Ru3TiC (Pm-3m)
functional: optB86b-vdW
unit cell volume: 64.11 Å³
number of atoms in the cell: 5
volume per atom: 12.82 Å³

CrLi3H2O2 (I4/mmm)
functional: PBE0
volume of the conventional unit cell: 124.2 Å³
number of formula units Z: 2

rocksalt strontia (Fm-3m)
functional: rigid-ion Morse (force field)
cell volume: 136.2 Å³
number of formula units Z: 4

chalcopyrite cadmium tin arsenide
functional: optB88-vdW
conventional cell volume: 479.2 Å³
number of formula units Z: 4

Heusler GaHfNi2
functional: PET-OMATPES (a learned potential that was trained on r2SCAN), at its own relaxed structure and not DFT's
unit-cell volume (16 atoms): 217.4 Å³
volume per atom: 13.59 Å³

In2BiKI5Cl (P1)
functional: HSE
unit cell volume (10 atoms): 464.4 Å³

Ca2AuO2Cl (R-3m)
functional: AM05
volume of the unit cell (hexagonal axes): 339.0 Å³
number of atoms in the cell: 18

CaPtP (P213)
functional: PET-OMat-S (machine-learned potential)
unit cell volume (Z = 4): 245.3 Å³